Calculated properties

crystal, symmetry, method, result
TaW3Si3Ge, Pmm2, GGA-PBEsol, volume of the unit cell 119.8 Å³; number of atoms in the cell 8
hexagonal Y5Pb3, P63/mcm, r²SCAN, volume of the unit cell (16 atoms) 470.7 Å³
tetragonal Pt3Cu4Be16Ge, I-42m, r²SCAN, volume of the unit cell 453.6 Å³; number of formula units Z 2
Lu2Pt3Pd3, Pmmm, SevenNet-l3i5 (machine-learned potential), volume of the unit cell 135.6 Å³; number of formula units Z 1